Calculated properties

| Formula | Space group | Case | Method | Remark | Result |
|---|---|---|---|---|---|
| vanadium diselenide (VSe2) | R3m | external pressure of 3 GPa | PBEsol+DMFT | - | linear specific heat coefficient γ 13.281 mJ/(mol K²) |
| Zn4Rh3MgSr2 | P-4m2 | - | r²SCAN | - | convex hull distance ΔE_hull 81 meV/atom; cohesive energy per atom 3.10 eV/atom; DOS at E_F 0.41 per eV per atom; bare linear specific-heat coefficient γ_b 9.6 mJ/(mol K²); calculated density 6.55 g cm⁻³ |
| BiSnIn3 | C2/m | - | r²SCAN+rVV10 | - | convex hull distance ΔE_hull 55 meV/atom; cohesive energy per atom 2.75 eV/atom; DOS at E_F 0.45 per eV per atom; bare linear specific-heat coefficient γ_b 5.35 mJ/(mol K²); calculated density 7.94 g cm⁻³; formation energy with SOC 0.036 eV/atom |
| AuSn with Ag substituted for 2 of the 10 Au atoms and In for 5 of the 10 Sn atoms | - | - | r²SCAN | - | excess volume relative to the pure elements 1.62 %; enthalpy of formation from the elements -0.207 eV/atom; energy with respect to the most stable combination of other phases 0.0078 eV/atom |
| RbTl2PuCl8 | P2/m | - | r²SCAN+rVV10 | - | convex hull distance ΔE_hull 108 meV/atom; cohesive energy per atom 3.32 eV/atom; DOS at E_F 0.08 per eV per atom; bare linear specific-heat coefficient γ_b 2.3 mJ/(mol K²); calculated density 4.59 g cm⁻³; formation energy with SOC -1.664 eV/atom |
| Cu3Sn with Bi on 4 of 10 Sn sites | - | - | r²SCAN | it fails the test of stability | excess volume relative to the pure elements -9.53 %; enthalpy of formation from the elements 0.0765 eV/atom; energy with respect to the most stable combination of other phases 0.092 eV/atom |
| Al2Co2Ti | I4/mmm | external pressure of 4 GPa | PBEsol+DMFT | - | linear specific heat coefficient γ 32.080 mJ/(mol K²) |
| Ni2Pt2W | C2/m | - | PBEsol+DMFT | - | linear specific heat coefficient γ 9.685 mJ/(mol K²) |